Computed values

We ran PBEsol+D3(BJ) on C6H12N2Te4 (P-1) and found that its mean electron mass is 1.17 m_e.

When ordered BeGeAs0.5P1.5 (C2) is calculated with r2SCAN meta-GGA, the shear modulus is 67.7 GPa, the Young's modulus is 161 GPa, the Poisson ratio is 0.19, the density is 3.81 g/cm³, the hydrostatic bulk modulus is 87.3 GPa and the universal anisotropy index is 0.26.

We ran HSE06+SOC on the junction between zinc selenide and In0.375Al0.4375Ga0.1875P, pseudomorphic on Ge(110) (remark: this method failed a lab check: barrier for electrons) and found that its electron barrier from the first layer into the second is 0.120 eV.

We ran r²SCAN+SOC on holes in MgSeO4 (Cmcm) and found that its Seebeck coefficient at 300 K (doping 1e+18 per cm³) is 653 μV/K, its Seebeck coefficient at 300 K (doping 1e+19 per cm³) is 455 μV/K, its Seebeck coefficient at 300 K (doping 1e+20 per cm³) is 265 μV/K and its Seebeck coefficient at 300 K (doping 1e+21 per cm³) is 126 μV/K.

When the beryllium zinc sulfide Be2Zn5S7 (R3m) ((0001) in-plane biaxial strain of +3%) is calculated with r2SCAN meta-GGA, the mean electron mass is 0.25 m_e.

We ran r2SCAN meta-GGA on La5Ru2Bi (I4/mcm) and found that its net moment is 0.00 μB/atom.

When LuOH (F-43m) is calculated with MACE-MPA-0 (machine-learned potential), the longitudinal speed of sound in a polycrystal is 5.131 km/s, the transverse speed of sound in a polycrystal is 2.973 km/s and the elastic Debye temperature is 437.2 K.

We ran HSE06+SOC on p-type conduction in uranyl difluoride (R-3m) and found that its highest power factor over relaxation time (300 K) is 7.6 ×10¹⁰ W/(m K² s), its highest power factor over relaxation time (600 K) is 18 ×10¹⁰ W/(m K² s) and its highest power factor over relaxation time (900 K) is 24 ×10¹⁰ W/(m K² s).

When a 2D slab of manganese platinum selenide MnPt2Se6 (C2/m) (2-layer-thick film) is calculated with r²SCAN+rVV10, the cleavage energy is 0.34 J/m2.

We ran r2SCAN meta-GGA on SrY2Ag2Al7 (R-3m) and found that its mean interband ε2 from 800 to 2500 nm is 30.

We ran HSE06 hybrid DFT on NaAg2YCl6 (R3) and found that its calculated least direct gap is 4.36 eV and its calculated band gap with spin-orbit coupling is 4.31 eV.

When stannite CuZn2InS4 (I-42m) (+1.6% uniaxial strain along [110]) is calculated with HSE06 hybrid DFT, the lowest optical phonon at the zone centre (negative if imaginary) is 82.19 cm⁻¹.